First-principles data

When rhombohedral NaCeSe₂ (#166) is calculated with HSE06 hybrid DFT, the total magnetic moment is 1.0 μB per formula unit.
When hexagonal Fe₃PbSi₂ (#187) is calculated with HSE06 hybrid DFT (remark: another spin order may be lower), the total magnetic moment is 8.02 μB per formula unit.